First-principles data

compound & symmetry & method & result \\
\hline
NiTa2O6 & P42/mnm & vdW-DF2 & volume of the unit cell 218.7 Å³; number of atoms in the cell 18 \\
W$_6$TiLiSi$_{14}$N$_{28}$ & R3, rhombohedral & r²SCAN+rVV10 & volume of the conventional unit cell (hexagonal axes) 1586 Å³; number of atoms in the cell 150 \\
Sc$_2$CO & I4$_1$/amd, tetragonal & HSE06+D3 & unit-cell volume (Z = 4) 183.4 Å³; volume per atom 11.46 Å³ \\
manganese vanadium oxide (Mn$_3$VO$_4$) & Cmmm, orthorhombic & r²SCAN+U & volume of the unit cell 171.7 Å³; number of atoms in the cell 16; volume per atom 10.73 Å³ \\
BaAl2PbO6 & R-3 & N12 & unit cell volume (hexagonal axes) 437.5 Å³; number of atoms in the cell 30; volume per atom 14.58 Å³ \\
Al$_2$GaSb$_2$As & P3m1, trigonal & GGA-PBE & volume of the conventional unit cell (Z = 1) 167.3 Å³ \\
Be$_2$NF & P$\bar{4}$m2, tetragonal & r²SCAN+rVV10 & unit cell volume (4 atoms) 31.16 Å³ \\
ordered Sn$_{0.5}$Ge$_{0.5}$Se$_{0.5}$Te$_{0.5}$ & R3m, rhombohedral & rVV10 & cell volume (hexagonal axes, 24 atoms) 700.2 Å³; volume per atom 29.18 Å³ \\
thorium magnesium arsenide (ThMg$_4$As$_4$) & R$\bar{3}$m, rhombohedral & r²SCAN+rVV10 & unit cell volume (hexagonal axes) 608.6 Å³; number of formula units Z 3 \\
lead palladium protactinium sulfide (PbPd$_2$Pa$_2$S$_6$) & P$\bar{1}$, triclinic & r²SCAN & volume of the conventional unit cell 265.6 Å³; number of atoms in the cell 11 \\
C$_4$H$_6$Te$_4$ & P2$_1$/c, monoclinic & rVV10 & volume of the conventional unit cell 439.6 Å³; number of atoms in the cell 28 \\
BaTlInGa$_2$ intermetallic & I$\bar{4}$m2, tetragonal & r²SCAN & volume of the conventional unit cell 267.3 Å³; number of atoms in the cell 10; volume per atom 26.73 Å³ \\
BaPtIn$_2$ intermetallic & Cmcm, orthorhombic & r²SCAN & unit-cell volume 433.3 Å³; number of atoms in the cell 16 \\
V$_3$Mn intermetallic & Pm$\bar{3}$n, cubic & r²SCAN & unit cell volume 104.4 Å³; number of atoms in the cell 8 \\
InGa$_2$P$_2$As & Imm2, orthorhombic & PET-MAD-S 1.6 (machine-learned potential) & volume of the conventional unit cell (12 atoms) 273.0 Å³ \\
GaSb$_3$Se$_2$Te$_4$ & Pm, monoclinic & PET-OMat-S+D3(BJ) (machine-learned potential) & unit-cell volume (Z = 1) 280.9 Å³ \\
CGe$_2$Si$_5$ & I$\bar{4}$2m, tetragonal & HISS & unit cell volume 278.1 Å³; number of atoms in the cell 16 \\
Al2O3 & R3m & SevenNet-l3i5+D3(BJ) (machine-learned potential) & cell volume (hexagonal axes) 137.1 Å³; number of formula units Z 3 \\
CdSnSe2 & P4/mmm & HSE & volume of the unit cell 99.92 Å³; number of formula units Z 1; volume per atom 24.98 Å³ \\
magnesium tin oxide (Mg$_2$SnO$_4$) & C2/m, monoclinic & rigid-ion Morse (force field) & conventional cell volume (14 atoms) 162.6 Å³ \\
hafnium zirconium carbide (Hf$_2$ZrC$_3$) & P$\bar{3}$m1, trigonal & r²SCAN & unit cell volume 76.08 Å³; number of atoms in the cell 6 \\
Bi$_2$GeSe$_4$ & R$\bar{3}$m, rhombohedral & r²SCAN+D4 & unit cell volume (hexagonal axes) 575.8 Å³; number of atoms in the cell 21 \\
BaAg$_3$Au$_2$ intermetallic & P6/mmm, hexagonal & r²SCAN & cell volume V (6 atoms) 134.8 Å³ \\
V2CoNi5 & I4/mmm & GGA-PBEsol & cell volume (16 atoms) 171.9 Å³ \\
NaCs$_2$SbSe$_4$ & I$\bar{4}$2m, tetragonal & r²SCAN+rVV10 & unit cell volume (Z = 2) 551.2 Å³ \\
polydymite (Ni$_3$S$_4$) & - & r²SCAN & unit cell volume (Z = 8) 836.1 Å³ \\
CsNbOF4 & C2 & rev-vdW-DF2 & volume of the conventional unit cell 249.3 Å³; number of formula units Z 2; volume per atom 17.81 Å³ \\
Nb$_3$Al$_5$ intermetallic & Cmmm, orthorhombic & GGA-PBEsol & unit cell volume (16 atoms) 257.6 Å³ \\
calcium yttrium telluride (CaY$_3$Te$_4$) & Pm$\bar{3}$m, cubic & GGA-PBEsol & cell volume (8 atoms) 228.2 Å³ \\
GaInNAs & P3m1, trigonal & DFT-LDA & unit cell volume (4 atoms) 73.21 Å³ \\
UAsSe & P4/nmm & r²SCAN & cell volume V 139.0 Å³; number of atoms in the cell 6 \\
radium oxide (RaO) & P6$_3$mc, hexagonal & HSEsol & unit cell volume (Z = 2) 109.7 Å³ \\